yttrium zirconium nitride (Y3Zr2N4) (#12) (rich: N) was studied in r2SCAN, where its surface energy of the lowest termination of the easiest face at the N-rich limit equals 1.26 J/m² and its work function of the lowest termination of the easiest face at the N-rich limit equals 2.71 eV.